Calculated properties

crystal, symmetry, case, functional, remark, result
ZnRu2O6, P321, calculated at 600 K, r²SCAN, -, lattice thermal conductivity κ_L in the a direction 4.9 W/(m·K); LTC along the b-axis 4.9 W/(m·K); lattice thermal conductivity along the c axis 5.8 W/(m·K)
CaMg2SbAs, P3m1, at 600 K, r2SCAN+rVV10, -, lattice thermal conductivity κ_L in the a direction 2.3 W/(m·K); LTC along the b-axis 2.3 W/(m·K); lattice thermal conductivity along the c axis 2.0 W/(m·K)
Ni2WSe4, I-42m, calculated at 300 K, r2SCAN+rVV10, -, lattice thermal conductivity κ_L 3.7 W/(m·K); phonon thermal conductivity of the isotopically pure crystal 3.7 W/(m·K); lattice thermal conductivity including grain-boundary scattering (100 nm grains) 2.6 W/(m·K); lattice thermal diffusivity α_L 2.1 mm²/s; volumetric specific heat at constant volume 1.72 MJ/(m³ K); mode-heat-capacity-weighted average anharmonic linewidth as a percentage of frequency 1.3
Tl2Mn3Cl8, C2/m, calculated at 300 K, r2SCAN+U+rVV10, -, lattice thermal conductivity κ_L in the a direction 0.56 W/(m·K); LTC along the b-axis 0.62 W/(m·K); lattice thermal conductivity along the c axis 0.80 W/(m·K)
BaGa2O4, Cmc21, calculated at 300 K, r²SCAN, -, lattice thermal conductivity κ_L 2.4 W/(m·K); phonon thermal conductivity of the isotopically pure crystal 2.4 W/(m·K); lattice thermal conductivity including grain-boundary scattering (100 nm grains) 1.7 W/(m·K); lattice thermal diffusivity α_L 1.1 mm²/s; volumetric specific heat at constant volume 2.12 MJ/(m³ K); mode-heat-capacity-weighted average anharmonic linewidth as a percentage of frequency 2.3
Nb2GaC MAX phase, P63/mmc, calculated at 600 K, r²SCAN, "metallic, and in good metals electrons carry most of the heat; by r2SCAN, their part is 31 W/(m K) at 300 K; the lattice part leaves out scattering by electrons, so may be too high", lattice thermal conductivity κ_L in the a direction 8.6 W/(m·K); LTC along the b-axis 8.6 W/(m·K); lattice thermal conductivity along the c axis 6.1 W/(m·K)
LaCr(PO4)2, P-3, calculated at 300 K, r2SCAN+U, -, lattice thermal conductivity κ_L in the a direction 2.7 W/(m·K); LTC along the b-axis 2.7 W/(m·K); lattice thermal conductivity along the c axis 2.3 W/(m·K)
murdochite-type Ni6MnO8, -, calculated at 600 K, r2SCAN+U, -, lattice thermal conductivity κ_L 7.5 W/(m·K); phonon thermal conductivity of the isotopically pure crystal 7.6 W/(m·K); lattice thermal conductivity including grain-boundary scattering (100 nm grains) 4.6 W/(m·K); lattice thermal diffusivity α_L 1.9 mm²/s; volumetric specific heat at constant volume 4.01 MJ/(m³ K); mode-heat-capacity-weighted average anharmonic linewidth as a percentage of frequency 3.8
stannite Cu2HgGeS4, I-42m, at 300 K, r²SCAN, -, lattice thermal conductivity κ_L 1.7 W/(m·K); phonon thermal conductivity of the isotopically pure crystal 1.7 W/(m·K); lattice thermal conductivity including grain-boundary scattering (100 nm grains) 1.1 W/(m·K); lattice thermal diffusivity α_L 0.88 mm²/s; volumetric specific heat at constant volume 1.90 MJ/(m³ K); mode-heat-capacity-weighted average anharmonic linewidth as a percentage of frequency 3.6
Sr2AlGeP, P21/m, calculated at 300 K, r2SCAN+rVV10, -, lattice thermal conductivity κ_L 2.6 W/(m·K); phonon thermal conductivity of the isotopically pure crystal 2.7 W/(m·K); lattice thermal conductivity including grain-boundary scattering (100 nm grains) 1.9 W/(m·K); lattice thermal diffusivity α_L 1.9 mm²/s; volumetric specific heat at constant volume 1.36 MJ/(m³ K); mode-heat-capacity-weighted average anharmonic linewidth as a percentage of frequency 1.5
Ge2Sb2Se5, P-3m1, at 300 K, r2SCAN+rVV10, -, lattice thermal conductivity κ_L 1.6 W/(m·K); phonon thermal conductivity of the isotopically pure crystal 1.6 W/(m·K); lattice thermal conductivity including grain-boundary scattering (100 nm grains) 1.4 W/(m·K); lattice thermal diffusivity α_L 0.99 mm²/s; volumetric specific heat at constant volume 1.58 MJ/(m³ K); mode-heat-capacity-weighted average anharmonic linewidth as a percentage of frequency 4.0
Dy3GaS6, Cmc21, calculated at 300 K, r²SCAN, -, lattice thermal conductivity κ_L in the a direction 3.6 W/(m·K); LTC along the b-axis 2.6 W/(m·K); lattice thermal conductivity along the c axis 3.8 W/(m·K)
TlScTe2, R-3m, calculated at 300 K, r2SCAN+rVV10, -, lattice thermal conductivity κ_L 1.4 W/(m·K); phonon thermal conductivity of the isotopically pure crystal 1.4 W/(m·K); lattice thermal conductivity including grain-boundary scattering (100 nm grains) 0.99 W/(m·K); lattice thermal diffusivity α_L 1.1 mm²/s; volumetric specific heat at constant volume 1.30 MJ/(m³ K); mode-heat-capacity-weighted average anharmonic linewidth as a percentage of frequency 3.2
NbOBr3, P-421m, calculated at 300 K, r2SCAN+rVV10, -, lattice thermal conductivity κ_L 2.1 W/(m·K); phonon thermal conductivity of the isotopically pure crystal 2.2 W/(m·K); lattice thermal conductivity including grain-boundary scattering (100 nm grains) 1.9 W/(m·K); lattice thermal diffusivity α_L 1.5 mm²/s; volumetric specific heat at constant volume 1.44 MJ/(m³ K); mode-heat-capacity-weighted average anharmonic linewidth as a percentage of frequency 2.4
PbMn2SnO8, Cmmm, at 300 K, r2SCAN+U, -, lattice thermal conductivity κ_L in the a direction 19 W/(m·K); LTC along the b-axis 13 W/(m·K); lattice thermal conductivity along the c axis 26 W/(m·K)
RbFeSe2, C2/c, calculated at 300 K, r2SCAN+rVV10, -, lattice thermal conductivity κ_L in the a direction 0.98 W/(m·K); LTC along the b-axis 0.56 W/(m·K); lattice thermal conductivity along the c axis 2.5 W/(m·K)